Researchers measured CoCr2O4 (spinel, Fd-3m, Z = 8) and found that its unit cell volume is 579.3 Å³.